When LiMnTeO6 (P312) is calculated with r2SCAN, the net magnetic moment μ is 0.22 μB per atom.